First-principles data

When In4AlSb3P2 (Cm, #8) (+1% biaxial strain parallel to (001), zero out-of-plane strain) is calculated with DFT (PBEsol), the lowest ω_opt(Γ) (< 0 if imaginary) is 38.57 cm^-1.
We ran r2SCAN meta-GGA on the zirconium phosphide ZrP (P6_3/mmc, #194) (fixed NpP cell) (remark: doubtful: it relaxed to a cell whose proportions differ from the given one's by over 8%) and found that its N(E) within ~0.2 eV of EF is 0.664 states/eV per atom and its mean Fermi speed is 3.989 10⁵ m/s.
We ran DFT (PBEsol) on Ti2AgAl3 (P3m1) and found that its lowest ω_opt(Γ) (< 0 if imaginary) is 55.41 cm^-1, its basal-plane resistivity due to electron-phonon scattering at 300 K is 48.94 uOhm cm, its c-axis electron-phonon resistivity at 300 K is 93.07 uOhm cm, its electron-phonon coupling strength λ is 0.786 and its electron mean free path (EMFP) at 300 K is 2.340 nm.
We ran r2SCAN meta-GGA on FrP2IO8 (C2/m, #12) and found that its hull distance is 25 meV/atom, its ρ is 4.40 g/cm3 and its energy of formation including the spin-orbit interaction is -1.661 eV per atom.
We ran r²SCAN+U on the cobalt gallium aluminum oxide CoGaAlO4 (P4_1, #76) and found that its absolute value of eQV_zz/h at the gallium nucleus is 7.83 MHz, its highest zero-field quadrupole resonance frequency of the Ga nuclei is 4.48 MHz, its aluminum electric field gradient (Vzz) is 0.51 ×10²¹ V/m², its quadrupole asymmetry parameter for aluminum is 0.44, its absolute value of eQV_zz/h at the aluminum nucleus is 1.81 MHz and its highest zero-field quadrupole resonance frequency of the Al nuclei is 0.525 MHz.
We ran r2SCAN meta-GGA on Ti6FeTe2 (P-62m) and found that its unscreened free-carrier plasma energy ħω_p is 2.67 eV, its minimum Drude plasma frequency over polarization directions is 1.45 eV, its energy of the lowest-lying plasmon is 18.12 eV, its solar absorptivity of the opaque material is 43 %, its light transmittance τv of a 10 nm layer is 22 % and its hyperbolic bandwidth is 0.00 eV.
We ran r²SCAN+rVV10 on fcc Ni(110) on cubic LaPd3(110) and found that its work of interfacial separation is 3.43 J m⁻², its shortest distance across the interface is 2.43 Å and its Φ(film) − Φ(substrate) is 0.08 eV.
When the La-Sc-Co compound LaSc2Co9 (R-3m, #166) is calculated with HSE06 hybrid DFT, the computed VBM–CBM gap is 0.00 eV.
We ran r²SCAN+U on the scandium gallium chromium oxide ScGaCr2O6 (R3, #146) and found that its average self-force constant of Sc is 269 N/m, its average self-force constant of Ga is 253 N/m, its average self-force constant of Cr is 361 N/m and its average self-force constant of O is 229 N/m.
We ran HSE06 hybrid DFT on the potassium cerium chromium oxide K3CeCr2O8 (Cm, #8) and found that its max. abs. magnetic moment per Cr atom (within atomic spheres) is 1.40 μ_B.
When the Fe-Ni-Ir compound FeNiIr2 (I-4m2, #119) is calculated with r2SCAN meta-GGA, the ε1 at 633 nm is -2.1 and the imaginary relative permittivity (2nk) at 633 nm is 47.
We ran r²SCAN shifted to the HSE06 gap on CrN2 (P63/mmc) and found that its computed optical absorption onset relative to Eg is 0.00 eV, its direct-transition absorption onset at α = 10 × 10⁴ cm⁻¹ is 1.08 eV, its direct absorption coefficient at 589 nm is 36 per μm and its ideal solar cell efficiency η (thickness L = 0.5 μm, direct absorption) is 23.9 %.
When the Zr-Au compound ZrAu3 (Pmmn, #59) is calculated with r2SCAN meta-GGA, the V/N is 18.3 A^3/atom.
We ran r²SCAN shifted to the HSE06 gap on SrP3N6H (P21/c) and found that its n(0) is 1.92, its ε∞ is 3.67, its n(589 nm) is 1.94, its long-wavelength Δn is 0.022, its birefringence value (Δn) at λ = 589 nm is 0.023 and its Abbe number is 49.
We ran r2SCAN meta-GGA on the niobium manganese gallium carbide NbMnGaC (P-3m1, #164) and found that its absorptive part ε2 of the interband dielectric function averaged from 800 to 2500 nm is 29.
When the potassium palladium silver oxide K5PdAgO2 (P4/mmm, #123) ([001] axis strained uniaxially by -1%) is calculated with r2SCAN meta-GGA, the ΔE vs. the undeformed cell is 0.755 meV/atom and the uniaxial stress σ (positive in tension) is -0.720 GPa.
We ran r2SCAN meta-GGA on non-crystalline Ti0.33Nb0.31Si0.3Ta0.06O2.185 (remark: a learned potential made the glass) and found that its static relative permittivity εr is 13.3.
We ran r2SCAN meta-GGA on the magnesium mercury zinc telluride MgHg2Zn2Te5 (Imm2, #44) and found that its effective mass of electrons is 0.08 m_e.
We ran PET-MAD-S 1.6 (machine-learned potential) on K3Zn2F7 (I4/mmm) (+2.4% biaxial strain in the (100) plane) and found that its ΔE vs. the undeformed cell is 5.795 meV/atom and its average in-plane normal stress (+ tensile, − compressive) is 2.559 GPa.
We ran DFT (PBEsol) on the barium nickel bismuth oxide BaNiBiO6 (P312, #149) (fixed BaPtBiO6 cell) and found that its magnetization M is 0.11 μB per atom.
When the Nb-Ir-Pd compound Nb2IrPd2 (Immm, #71) is calculated with r2SCAN meta-GGA, the N_4d(EF) of Nb in states/(eV·Nb atom) is 1.16, the N_5d(EF) of Ir in states/(eV·Ir atom) is 0.53 and the N_4d(EF) of Pd in states/(eV·Pd atom) is 0.32.
When BaPt2SnBi (P21/m) is calculated with r²SCAN+rVV10, the barium electric field gradient (Vzz) is -3.81 ×10²¹ V/m², the quadrupole asymmetry parameter for barium is 0.76, the absolute value of eQV_zz/h at the barium nucleus is 21.7 MHz, the highest zero-field quadrupole resonance frequency of the Ba nuclei is 11.9 MHz, the tin electric field gradient (Vzz) is -9.98 ×10²¹ V/m² and the quadrupole asymmetry parameter for tin is 0.30.
We ran DFT (PBEsol) on the zinc rhodium telluride ZnRhTe (F-43m, #216) (remark: doubtful: the k-mesh, or the interpolation on it, may be too coarse) and found that its N(E) within ~0.2 eV of EF is 0.468 states/eV per atom.
When the Ba-Pt-Ga compound BaPtGa3 (I4mm, #107) is calculated with DFT (PBEsol), the lowest ω_opt(Γ) (< 0 if imaginary) is 73.12 cm^-1.
We ran r2SCAN meta-GGA on the (11-20) face of iron ruthenium boride FeRu2B (P6_3/mmc, #194) and found that its surface energy γ is 2.88 J m⁻².
We ran r2SCAN meta-GGA on Ag2CdSiSe2S2 (Fmm2, #42) and found that its highest LO frequency of the IR-active modes is 498 cm^-1.
When neutral Va(Y) in Y-Sc compound YSc7 (Fm-3m, #225) (Y-rich case, periodic cell with 32 atoms) is calculated with MACE-MPA-0 (machine-learned potential), the defect formation enthalpy ΔHf is 1.76 eV.
We ran r2SCAN meta-GGA on the Fe-Ir-Al compound FeIr3Al2 (P4/mmm, #123) and found that its N_3d(EF) of Fe in states/(eV·Fe atom) is 0.56, its N_5d(EF) of Ir in states/(eV·Ir atom) is 0.19 and its N_3p(EF) of Al in states/(eV·Al atom) is 0.048.
When the iron gallium tin oxide FeGa2SnO6 (P1, #1) is calculated with r²SCAN+U, the dNN(Ga–O) is 1.91 Å, the dNN(Fe–O) is 2.02 Å and the dNN(Sn–O) is 2.03 Å.
We ran r2SCAN meta-GGA on CsTl(SO4)2 (P-3, #147) and found that its S 3p electron count per atom (filled states) is 1.2, its normalized first moment of the occupied S 3p projected density of states about the VBM is -5.76 eV, its O 2p electron count per atom (filled states) is 4.9 and its normalized first moment of the occupied O 2p projected density of states about the VBM is -2.60 eV.
We ran r2SCAN meta-GGA on Sc4Pt3Cu (R-3m) (remark: metallic, and in good metals electrons carry most of the heat) and found that its ratio of bulk to shear moduli (K/G) is 2.93, its longitudinal sound velocity is 4.48 km/s, its transverse speed of sound is 2.17 km/s, its average speed of sound is 2.44 km/s, its Debye characteristic temperature is 279 K and its minimum lattice thermal conductivity is 0.73 W/(m K).
When the Nb-Ru-In compound Nb4Ru5In (P4/mmm, #123) is calculated with r2SCAN meta-GGA, the elastic constant C11 is 244 GPa, the elastic constant C12 is 234 GPa, the elastic constant C13 is 188 GPa, the elastic constant C33 is 278 GPa, the elastic constant C44 is 75.9 GPa and the elastic constant C66 is 81.0 GPa.